Simulation summary

Ag3Ba2KTe6 in Pmmn was studied in r2SCAN+rVV10, where its minimum principal-axis plasma energy ħω_p,min equals 0.04 eV, its second-largest principal plasma energy ħω_p as a fraction of the largest equals 0.99, its integrated solar absorptance A_sol of an optically flat surface equals 53 %, its visible light transmission (VLT) at 10 nm film thickness equals 82 %, its quasi-static Q_LSPR (−ε_1/ε_2) at 633 nm equals 0.00 and its reflectance at 633 nm equals 24 %. Within r2SCAN+rVV10, CuS4Sn2 in Fd-3m is found to have a minimum principal-axis plasma energy ħω_p,min of 3.26 eV, a second-largest principal plasma energy ħω_p as a fraction of the largest of 1, an integrated solar absorptance A_sol of an optically flat surface of 68 %, a visible light transmission (VLT) at 200 nm film thickness of 1 %, a quasi-static Q_LSPR (−ε_1/ε_2) at 555 nm of 0.00 and a reflectance at 555 nm of 29 %. Within r2SCAN+rVV10, AcTe3 in Cmcm (wavelength: 633, thickness: 10) is found to have a minimum principal-axis plasma energy ħω_p,min of 0.50 eV, a second-largest principal plasma energy ħω_p as a fraction of the largest of 1, a reflectance at 633 nm of 66 %, a quasi-static Q_LSPR (−ε_1/ε_2) at 633 nm of 1.59, a lightness L* of 78 and a CIELAB red–green component of 3. Within r2SCAN+rVV10, AsPr4Se3 in I4/mmm is found to have a minimum principal-axis plasma energy ħω_p,min of 3.91 eV, a second-largest principal plasma energy ħω_p as a fraction of the largest of 1, an integrated solar absorptance A_sol of an optically flat surface of 42 %, a visible light transmission (VLT) at 10 nm film thickness of 83 %, a quasi-static Q_LSPR (−ε_1/ε_2) at 633 nm of 0.53 and a reflectance at 633 nm of 33 %. In4O6Sr in Cmcm was studied in r2SCAN, where its minimum principal-axis plasma energy ħω_p,min equals 0.76 eV, its second-largest principal plasma energy ħω_p as a fraction of the largest equals 0.55, its integrated solar absorptance A_sol of an optically flat surface equals 69 %, its visible light transmission (VLT) at 10 nm film thickness equals 79 %, its quasi-static Q_LSPR (−ε_1/ε_2) at 633 nm equals 0.06 and its reflectance at 633 nm equals 33 %. Within PBEsol, AlInPd2 in P4/mmm (wavelength: 555, thickness: 200) is found to have a minimum principal-axis plasma energy ħω_p,min of 6.69 eV, a second-largest principal plasma energy ħω_p as a fraction of the largest of 1, a reflectance at 555 nm of 46 %, a quasi-static Q_LSPR (−ε_1/ε_2) at 555 nm of 0.07, a lightness L* of 73.8 and a CIELAB red–green component of -2. Within PBEsol, MgPdSn in F-43m (wavelength: 633, thickness: 10) is found to have a minimum principal-axis plasma energy ħω_p,min of 7.45 eV, a second-largest principal plasma energy ħω_p as a fraction of the largest of 1, a transparency bandwidth above the lowest plasmon energy of 0.00 eV, a reflectance at 633 nm of 87 %, a quasi-static Q_LSPR (−ε_1/ε_2) at 633 nm of 4.00 and a lightness L* of 88. Within r2SCAN, Cu3GaS4 in I-42m is found to have a minimum principal-axis plasma energy ħω_p,min of 3.61 eV, a second-largest principal plasma energy ħω_p as a fraction of the largest of 1, an integrated solar absorptance A_sol of an optically flat surface of 51 %, a visible light transmission (VLT) at 200 nm film thickness of 24 %, a quasi-static Q_LSPR (−ε_1/ε_2) at 555 nm of 0.00 and a reflectance at 555 nm of 4 %. β1-AlCu3 was studied in r2SCAN, where its minimum principal-axis plasma energy ħω_p,min equals 9.29 eV, its second-largest principal plasma energy ħω_p as a fraction of the largest equals 1, its integrated solar absorptance A_sol of an optically flat surface equals 18 %, its visible light transmission (VLT) at 200 nm film thickness equals 0.00 %, its quasi-static Q_LSPR (−ε_1/ε_2) at 555 nm equals 6.41 and its reflectance at 555 nm equals 90 %.